compound	space group	theory	result
Sr16Al24O48TeSe3	#216	r2SCAN meta-GGA	cell volume (368 atoms) 6517 Å³
Ga2PAs	#156	DFT (PBE)	cell volume 177.9 Å³; number of formula units Z 2; volume per atom 22.24 Å³